Simulation summary

Crystal, Space group, Functional, Total magnetic moment [μB/formula unit]
Li2MgSb, Fm-3m, r²SCAN, 0.00